Computed values

## Pb7BeI16 (Cm)
rev-vdW-DF2 results
calculated Eg (direct): 2.24 eV

## Cs3KAu4 (Im-3m)
DD-r²SCANH with spin-orbit coupling results
offset of the lowest direct gap above the band gap computed with DD-r²SCANH: 0.00 eV

## Sr2BrClF2 (Pmma)
PBE results
calculated Eg (direct): 5.37 eV

## Zr6TcPb2 (P-62m)
r2SCAN results
magnetic moment: 0.00 μB/atom

## Si3C(11-20) surface (P3m1), 10.1-Å-thick slab
LDA results
calculated bandgap energy: 0.00 eV

## Mg2SnSiN4 (I-4), (001)-plane biaxial strain: -1%
PBE+D3 results
harmonic mean of the directional hole effective masses: 1.119 m_0

## CsPd2F5 (Imma)
r2SCAN results
ρ: 5.32 g/cm^3
energy relative to competing phases: -10 meV atom⁻¹
cohesive energy Ec: 3.54 eV per atom

## cubic Li2S, (110)-plane biaxial strain: +2.4%
PBE results
static dielectric constant κ: 8.3